First-principles data

KZn4Sb3O12 [R3], at 300 K; r2SCAN; median free path (heat carriers) 82 nm; median speed (heat carriers) 3.0 km/s; median lifetime (heat carriers) 22 ps
tetragonal LiFeI4 [#112]; r2SCAN+U+rVV10; mean Bader basin volume (Li) 4.1 Å³; mean Bader basin volume (Fe) 14.3 Å³; mean Bader basin volume (I) 52.2 Å³
orthorhombic AlInSbBi [#25], -0.8% (010) biaxial strain; r2SCAN; energy relative to the unstrained cell 1.244 meV/atom; mean in-plane stress, positive in tension -0.724 GPa
monoclinic BiSb7 [#6]; r2SCAN+rVV10; nearest neighbours (Sb–Sb) 2.91 Å; nearest neighbours (Bi–Sb) 2.99 Å
antifluorite Na2Te; r2SCAN+rVV10; energy above hull 0.0 meV/atom; cohesive energy 2.69 eV/atom; density 3.04 g/cm³; formation energy with spin-orbit coupling -1.098 eV/atom; vs experiment: cohesive energy 2.52 eV per atom (heats of formation), density 2.93 g/cm³ (fluorite, X-ray), formation enthalpy -82 kcal/mol (CaF2 type, 298 K)
MgSc2Pd3 [P4/mmm]; PET-OMat-S (machine-learned potential); elastic constant C44 45.80 GPa; Poisson's ratio (Hill average) 0.351; longitudinal speed of sound in a polycrystal 4.563 km/s; transverse speed of sound in a polycrystal 2.185 km/s; elastic Debye temperature 281.1 K
KSrVSe4 [P21/m]; r2SCAN+rVV10; electron mass (along b) 0.86 m_e; electron mass (at 4° from [10−1]) 2.1 m_e; electron mass (at 12° from [101]) 3.9 m_e
orthorhombic Cs2S3 [#36], (1 1 0) facet; r2SCAN+rVV10; surface ionization energy 3.56 eV
Ti3CuAu2 [P4/nmm]; r2SCAN; bulk modulus 154 GPa
monoclinic Sr6ZnRu2O12 [#12]; r2SCAN; shear modulus 64.3 GPa; Young's modulus 164 GPa; Poisson ratio 0.28; density 5.63 g/cm³; hydrostatic bulk modulus 123 GPa; universal anisotropy index 0.04
tetragonal Cu4Au4Al3 [#139]; r2SCAN; calculated band gap with spin-orbit coupling 0.00 eV
orthorhombic Ba2Sn [#62], at T = 300 K; r2SCAN; lattice thermal conductivity (a) 0.75 W/(m K); lattice thermal conductivity (b) 0.80 W/(m K); lattice thermal conductivity (c) 0.82 W/(m K)
orthorhombic Sc2ZrN3 [#71]; r2SCAN; shear modulus 176 GPa; Young's modulus 421 GPa; Poisson ratio 0.20; density 5.33 g/cm³; hydrostatic bulk modulus 231 GPa; universal anisotropy index 0.00
orthorhombic Bi3B5O12 [#62]; r2SCAN+rVV10; elastic constant (C44) 34.0 GPa; elastic constant (C55) 37.3 GPa; elastic constant (C66) 20.5 GPa
monoclinic NbAs2 [#12], electrons; r2SCAN+SOC (remark: The undoped crystal's own electrons and holes change the coefficient by 10 μV/K or more up to 10²⁰ per cm³ at 300 K, up to 10²⁰ at 600 K and up to 10²⁰ at 900 K, and the second set's often at heavier doping and lower temperature too. Those values, of which some even have their sign reversed, hang on the overlap, and on giving electrons and holes the same relaxation time. r2SCAN can close a real gap. HSE06 gives these bands no gap); highest power factor over relaxation time (300 K) 8.8 ×10¹⁰ W/(m K² s); highest power factor over relaxation time (600 K) 24 ×10¹⁰ W/(m K² s); highest power factor over relaxation time (900 K) 34 ×10¹⁰ W/(m K² s)
monoclinic Al2Se3 [#9], H interstitial; HSE06; transition level above valence band (+1/-1) 1.44 eV; transition level below conduction band (+1/-1) 1.45 eV
orthorhombic Ca2MgBi2 [#36], at T = 300 K; r2SCAN+rVV10; cubic forces at classical thermal displacements percent of harmonic 19; four phonon percent of heat carrying phonons scattering 18; tunnelling percent of conductivity 9
cubic Cu3Ga [#221]; r2SCAN; nearest neighbours (Cu–Cu) 2.58 Å; nearest neighbours (Cu–Ga) 2.58 Å
SrY12Ni6 [Im-3]; r2SCAN; energy of formation -0.17 eV/atom
tetragonal Sr2Ag4In3Ga [#115]; r2SCAN; electrons per atom (filled shells, Ga 4s) 1.4; band centre from the Fermi level (filled shells, Ga 4s) -5.88 eV; electrons per atom (filled shells, Ga 4p) 2.5; band centre from the Fermi level (filled shells, Ga 4p) -2.40 eV
C6H4N10S2Zn [C2/c], electrons; r2SCAN+SOC (remark: The undoped crystal's own electrons and holes change the coefficient by 10 μV/K or more up to 10¹⁸ per cm³ at 900 K, and the second set's often at heavier doping and lower temperature too. Those values hang on the gap, and on giving electrons and holes the same relaxation time. r2SCAN usually makes a gap too narrow. HSE06 gives these bands a gap of 2.39 eV); Seebeck coefficient at 900 K (doping 1e+18 per cm³) -712 μV/K; Seebeck coefficient at 900 K (doping 1e+19 per cm³) -528 μV/K; Seebeck coefficient at 900 K (doping 1e+20 per cm³) -329 μV/K; Seebeck coefficient at 900 K (doping 1e+21 per cm³) -125 μV/K
MgH2CdO2Cl2 [P3m1]; WC (remark: without LO-TO splitting); top optical phonon 3476 cm-1
orthorhombic NiIr2 [#62]; HSE06; calculated band gap 0.00 eV
rhombohedral Mg2In3CrS8 [#166]; r2SCAN; electron density of states mass 2.9 m_e; effective density of conduction states at 300 K 1.3e+20 per cm³; distance to the next conduction band of its spin 0.32 eV; hole mass 2.0 m_e; hole density of states mass 5.2 m_e; effective density of valence states at 300 K 3e+20 per cm³
hexagonal V2AlC (0001)/orthorhombic Ta3N5 (110); r2SCAN+rVV10; shortest distance across 1.89 Å; interface dipole 0.59 eV
monoclinic MgMn2O4 [#9]; HSE06; calculated least direct gap 2.22 eV
orthorhombic CrNi5 [#65]; PBEsol; longitudinal speed of sound in a polycrystal 6.461 km/s; transverse speed of sound in a polycrystal 3.488 km/s; elastic Debye temperature 529.9 K
triclinic SrBi6O4(PO4)4 [#2], Sr-site Li, in the growth regime where the defect forms most readily; r2SCAN with HSE06 band edges (remark: further charges may be stable); formation energy with Fermi level in mid gap -0.23 eV
orthorhombic Ba3Sb2O [#55], O-site N; r2SCAN+rVV10 with HSE06 band edges (remark: further charges may be stable); zero phonon line (electron capture at charge 0) 0.53 eV; relaxation energy (electron capture at charge 0) 0.35 eV; mean phonon energy (electron capture at charge 0) 25 meV; classical barrier to nonradiative capture (electron capture at charge 0) 0.02 eV
Y2CuInTe4 [Cmcm]; r2SCAN+rVV10; bulk modulus 42 GPa
FeCo3B2 [Fmm2]; r2SCAN; energy of formation -0.23 eV/atom
tetragonal Pa3Pu2O9 [#119]; HSE06; calculated band gap 0.00 eV